Calculated properties

At the r²SCAN+rVV10 level, W4Se5Te3 (P3m1) shows a cell volume of 269.1 Å³ and a number of atoms in the cell of 12.

According to SevenNet-l3i5 (machine-learned potential), AlInSe<sub>2</sub> (No. 15) (remark: doubtful: it relaxed to a cell whose proportions differ from the given one's by over 8%) has a cell volume of 443.8 Å³ and a number of formula units Z of 4.

According to r²SCAN, CeCoP (No. 109) has a cell volume of 209.4 Å³ and a number of atoms in the cell of 12.

At the HSE06 level, tetragonal BaO2 (I4/mmm) shows a cell volume of 99.25 Å³ and a number of formula units Z of 2.

At the rev-vdW-DF2 level, MgO<sub>4</sub>Sn<sub>3</sub> (No. 99) shows a cell volume of 143.4 Å³ and a number of formula units Z of 1.

According to OFR2, Cu3SbSe4 (I-42m) has a cell volume (16 atoms) of 354.7 Å³.

According to r²SCAN, Cd<sub>3</sub>Cl<sub>2</sub>O<sub>2</sub> (No. 14) has a cell volume (14 atoms) of 259.4 Å³ and a volume per atom of 18.53 Å³.

According to AM05, ZrTiV2Si8 (C222) has a cell volume of 327.3 Å³ and a number of formula units Z of 2.

According to r²SCAN+rVV10, SrCaSb (I4/mmm) has a cell volume of 409.3 Å³ and a number of formula units Z of 4.

According to r²SCAN, V3GaC (Cmcm) has a cell volume (20 atoms) of 239.8 Å³.

According to PBE, CSW (No. 12) has a cell volume of 143.5 Å³, a number of atoms in the cell of 12 and a volume per atom of 11.96 Å³.

At the MACE-MPA-0 (machine-learned potential) level, GeO<sub>6</sub>Sc<sub>2</sub>Zn (No. 187) shows a cell volume (Z = 1) of 117.1 Å³.

At the rVV10 level, GeIn<sub>3</sub>SbSe<sub>7</sub> (No. 156) shows a cell volume (Z = 1) of 317.5 Å³.

At the r²SCAN level, AgGe<sub>4</sub>Rb<sub>3</sub> (No. 59) shows a cell volume of 536.5 Å³ and a number of atoms in the cell of 16.

According to PBEsol, B1 CTa has a cell volume of 87.52 Å³, a number of atoms in the cell of 8 and a volume per atom of 10.94 Å³.

According to SevenNet-l3i5 (machine-learned potential), CuF<sub>6</sub>Zr (No. 13) has a cell volume of 245.7 Å³ and a number of formula units Z of 2.

According to PBE0, Ba4SrO5 (I4/m) has a cell volume of 407.0 Å³ and a number of formula units Z of 2.

According to PET-MAD-S 1.6 (machine-learned potential), HfSiTe (No. 129) has a cell volume (6 atoms) of 135.7 Å³.

According to r²SCAN+D3(BJ), C<sub>6</sub>H<sub>4</sub>FN<sub>3</sub> (No. 43) has a cell volume (Z = 16) of 2347 Å³.

According to r²SCAN+rVV10, Co<sub>2</sub>La<sub>2</sub>S<sub>5</sub> (No. 62) has a cell volume (Z = 4) of 731.5 Å³.

At the r²SCAN level, AlPt<sub>4</sub>Si (No. 141) shows a cell volume of 375.6 Å³ and a number of formula units Z of 4.

According to HSE06, InAl4N4As (R3m) has a cell volume (hexagonal axes, Z = 3) of 401.1 Å³ and a volume per atom of 13.37 Å³.

At the OFR2 level, CoRh<sub>2</sub>Zn (No. 225) shows a cell volume of 207.7 Å³ and a number of atoms in the cell of 16.

At the HSE12 level, InSb-IV (No. 63) shows a cell volume of 671.4 Å³ and a number of formula units Z of 12.

According to PET-OMat-S (machine-learned potential), Ga<sub>3</sub>InN<sub>4</sub> (No. 160) has a cell volume (hexagonal axes, 24 atoms) of 307.4 Å³.

At the LDA level, AlMoV<sub>4</sub> (No. 123) shows a cell volume of 79.87 Å³ and a number of atoms in the cell of 6.

According to r²SCAN, Au<sub>3</sub>C<sub>6</sub>CsN<sub>6</sub>Pd (No. 149) has a cell volume of 358.8 Å³, a number of formula units Z of 1 and a volume per atom of 21.10 Å³.

At the PET-OMat-S (machine-learned potential) level, NaNbS2 (P63/mmc) shows a cell volume of 145.9 Å³ and a number of formula units Z of 2.

At the r²SCAN+U level, ScCr(BO3)2 (R-3) shows a cell volume (hexagonal axes, Z = 3) of 280.2 Å³ and a volume per atom of 9.340 Å³.

According to revTPSS, AlFe<sub>8</sub>Hf<sub>2</sub>Ta (No. 115) has a cell volume (12 atoms) of 156.4 Å³.

At the PBEsol level, AlInMo<sub>2</sub>O<sub>8</sub> (No. 164) shows a cell volume of 192.5 Å³, a number of formula units Z of 1 and a volume per atom of 16.04 Å³.

At the PBE+U level, Li2CaCoF7 (Ima2) shows a cell volume (Z = 4) of 534.6 Å³ and a volume per atom of 12.15 Å³.